DFT results

DFT (PBEsol) predicts that Rh2MnTi [#123] (fixed ScMnRh2 cell) has an orbital contribution to the magnetic moment of the most magnetic element of 0.017 μ_B. r2SCAN+rVV10 predicts that C12H12AuClF6N3P [#2] has a hull distance of 240 meV atom⁻¹, a crystal binding energy relative to isolated atoms of 4.74 eV per atom, a crystal density of 2.57 g/cc and a formation energy with SOC of -0.602 eV per atom. r2SCAN meta-GGA predicts that Sc2CoGa8 [P4/mmm] has a volume-normalised absorption cross-section of a small spherical particle in water over 400–700 nm of 10 μm²/μm³ and a volume-normalised absorption cross-section of a small spherical particle in water over 700–1350 nm of 4.1 μm²/μm³. r2SCAN+rVV10 predicts that BiBa2Cl [#166] has a mean Bader charge on barium atoms of 1.34 e, a mean Bader charge on bismuth atoms of -1.78 e and a mean Bader charge on chlorine atoms of -0.90 e.